tetragonal CuBe2BS4 [I-4] / r2SCAN meta-GGA / magnetic moment 0.00 μB/formula unit
trigonal Sc5O4N2 [P-3m1] / r2SCAN meta-GGA / magnetic moment 0.00 μB/formula unit
tetragonal Ni3Cu2Be4In [P4/nmm] / r2SCAN meta-GGA / magnetic moment 0.00 μB/formula unit
tetragonal LiBaNbS4 [I-4] / DFT (PBE) / magnetic moment 0.00 μB/formula unit
triclinic K2Pb3O4 [P1] / r2SCAN meta-GGA / magnetic moment 0.00 μB/formula unit
Ba2Au [P4/nmm] / r2SCAN meta-GGA / magnetic moment 0.00 μB/formula unit
YBe[BO3(OH)](OH) [P21] / r2SCAN+rVV10 / magnetic moment 0.00 μB/formula unit
Rb3FeO4 [I4/mmm] / DFT-LDA (remark: another spin order may be lower) / magnetic moment 4.79 μB/formula unit
cubic MnF2 [Fm-3m] / r2SCAN+U+rVV10 / magnetic moment 0.00 μB/formula unit
Fe2NiAs [I4/mmm] / DFT-LDA (remark: another spin order may be lower) / magnetic moment 5.66 μB/formula unit
trigonal Na2GeO3 [P31] / r2SCAN meta-GGA / magnetic moment 0.00 μB/formula unit
tetragonal AcOF [P4/nmm] / r2SCAN meta-GGA / magnetic moment 0.00 μB/formula unit